First-principles data

Within r²SCAN+rVV10, MgAlSbTe in Pmn21 is found to have a formation energy of -0.58 eV/atom. Experimentally, ZnTe (F-43m) has a formation enthalpy of -28.5 kcal/mol (298 K). ZnTe in P42/mnm was studied in r²SCAN+rVV10, where its formation energy equals -0.47 eV/atom. Within DFT (LDA), tetragonal GaB$_2$As$_2$Sb in I-4m2 is found to have a formation energy of 0.14 eV/atom. TcBr3 in P63/mcm was studied in r²SCAN+rVV10, where its formation energy equals -0.49 eV/atom. Within r²SCAN+rVV10, ZnBe2N2 in I4/mmm is found to have a formation energy of -0.82 eV/atom. Within r²SCAN+rVV10, orthorhombic KTaSe$_3$ in Pnma is found to have a formation energy of -1.09 eV/atom. Within r²SCAN+rVV10, tetragonal Ag$_2$SiP$_2$ in I-42d is found to have a formation energy of -0.11 eV/atom. CaLaFeO4 in I4mm was studied in DFT (r2SCAN), where its formation energy equals -2.86 eV/atom. orthorhombic K$_2$Na$_2$PdSe$_3$ in Cmcm was studied in r²SCAN+rVV10, where its formation energy equals -1.06 eV/atom. Experimentally, SrTiO3 (Pm-3m) has a formation enthalpy of -400.9 kcal/mol (298 K). Within r²SCAN+rVV10, rhombohedral SrTiO$_3$ (strontium titanium oxide) in R-3c is found to have a formation energy of -3.53 eV/atom. LiSbO2 in C2/c was studied in DFT (r2SCAN), where its formation energy equals -1.68 eV/atom. Within r²SCAN+rVV10, trigonal Li$_2$SnF$_6$ (lithium hexafluorostannate) in P-31m is found to have a formation energy of -3.03 eV/atom.